DFT results

compound	symmetry	system	functional	result
Rb2PdClF2Br	Amm2	-	r2SCAN	frequency of the highest optical mode at Γ in the computed cell 486.0 cm-1; mixing enthalpy with respect to Amm2 Rb$_2$PdF$_3$Br and Amm2 Rb$_2$PdCl$_3$Br 9.964 meV/atom
BaNiO3	P63cm	temperature: 300	HSE06	lattice thermal conductivity (LTC) along the highest-LTC direction, HSE06-BTE, 300 K 39.14 W/(m K); HSE06-BTE average κ$_{lat}$ at 300 K with no isotope scattering 16.20 W/(m K); Γ$_{4ph}$/Γ$_{total}$ of heat-carrying modes (300 K, BTE, HSE06) 9.0 %; phonon mean free path at 50% cumulative lattice thermal conductivity at 300 K (BTE, HSE06) 19.1 nm; κ$_{lat}$ (a axis, 300 K, HSE06 BTE) 2.38 W/(m K); κ$_{lat}$ along the b axis at 300 K from the phonon Boltzmann equation in HSE06 2.38 W/(m K)
LaCu3Al4O12	Im-3	neutral O vacancy, O-rich	r2SCAN	defect formation enthalpy ΔH$_f$ 2.81 eV
Ti$_3$Co$_2$Sn$_3$ intermetallic	P$\bar{6}$2m, No. 189	-	r2SCAN	bare Drude plasma energy 2.47 eV; minimum unscreened plasma energy over polarizations 2.37 eV; position of the lowest plasmon resonance 16.32 eV; solar-weighted absorptance of an optically thick sample 44 %; daylight transmittance of a 10 nm film 20 %; bandwidth of hyperbolic dispersion 0.00 eV